DFT results

Compound	Symmetry	Method	Remark	Result	measured
Ba<sub>3</sub>Ce<sub>2</sub>Cl<sub>2</sub>O<sub>5</sub>	No. 139	r²SCAN+U	-	convex hull distance ΔE<sub>hull</sub> 57 meV atom⁻¹; volumetric mass density 5.25 g/cc	-
CeHf<sub>7</sub>O<sub>16</sub>	No. 1	r²SCAN	-	convex hull distance ΔE<sub>hull</sub> 44 meV atom⁻¹; cohesive energy 7.66 eV per atom; volumetric mass density 9.92 g/cc; SOC-corrected formation energy -3.743 eV per atom	-
BRbS<sub>2</sub>	No. 167	r²SCAN+rVV10	-	convex hull distance ΔE<sub>hull</sub> 0.0 meV atom⁻¹; cohesive energy 4.34 eV per atom; volumetric mass density 2.51 g/cc	-
C<sub>10</sub>H<sub>5</sub>FN<sub>2</sub>	No. 2	r²SCAN+rVV10	-	convex hull distance ΔE<sub>hull</sub> 397 meV atom⁻¹; cohesive energy 5.47 eV per atom; volumetric mass density 1.46 g/cc	-
Ba<sub>2</sub>O<sub>5</sub>Rh	No. 62	r²SCAN	-	convex hull distance ΔE<sub>hull</sub> 13 meV atom⁻¹; cohesive energy 4.90 eV per atom; volumetric mass density 6.36 g/cc	-
C7H6N4S3	P21	r²SCAN+rVV10	-	convex hull distance ΔE<sub>hull</sub> 266 meV atom⁻¹; cohesive energy 4.73 eV per atom; volumetric mass density 1.80 g/cc	-
Cd<sub>2</sub>Cs<sub>2</sub>O<sub>3</sub>	No. 14	r²SCAN	-	convex hull distance ΔE<sub>hull</sub> 16 meV atom⁻¹; cohesive energy 2.95 eV per atom; volumetric mass density 6.17 g/cc	-
CeNa<sub>4</sub>Sc<sub>3</sub>Se<sub>8</sub>	No. 166	r²SCAN	-	convex hull distance ΔE<sub>hull</sub> 25 meV atom⁻¹; cohesive energy 4.39 eV per atom; volumetric mass density 4.27 g/cc	-
Br<sub>8</sub>SrTl<sub>2</sub>U	No. 2	r²SCAN+U	-	convex hull distance ΔE<sub>hull</sub> 49 meV atom⁻¹; volumetric mass density 4.84 g/cc	-
Au<sub>2</sub>Rb<sub>2</sub>Se<sub>3</sub>	No. 15	r²SCAN+rVV10	-	convex hull distance ΔE<sub>hull</sub> 33 meV atom⁻¹; cohesive energy 3.20 eV per atom; volumetric mass density 6.20 g/cc; SOC-corrected formation energy -0.701 eV per atom	-
KPuBr6	R-3	r²SCAN+U	-	convex hull distance ΔE<sub>hull</sub> 107 meV atom⁻¹; volumetric mass density 4.18 g/cc	-
CO<sub>7</sub>Pr<sub>2</sub>Si	No. 2	r²SCAN	4f levels left out	convex hull distance ΔE<sub>hull</sub> 0.0 meV atom⁻¹; volumetric mass density 5.23 g/cc	-
NiTiO3	P1	r²SCAN+U	-	convex hull distance ΔE<sub>hull</sub> 15 meV atom⁻¹; volumetric mass density 5.06 g/cc	NiTiO3 (hexagonal, R-3): density = 5 g/cm³ (298 K)
C<sub>14</sub>H<sub>9</sub>CuN<sub>6</sub>S	No. 2	r²SCAN+rVV10	-	convex hull distance ΔE<sub>hull</sub> 238 meV atom⁻¹; cohesive energy 5.26 eV per atom; volumetric mass density 1.84 g/cc	-
CsF<sub>4</sub>IPb<sub>2</sub>	No. 123	r²SCAN	-	convex hull distance ΔE<sub>hull</sub> 35 meV atom⁻¹; cohesive energy 3.71 eV per atom; volumetric mass density 6.48 g/cc; SOC-corrected formation energy -2.240 eV per atom	-
CuHgO<sub>8</sub>Pu<sub>2</sub>	No. 10	r²SCAN+U	-	convex hull distance ΔE<sub>hull</sub> 148 meV atom⁻¹; volumetric mass density 8.99 g/cc	-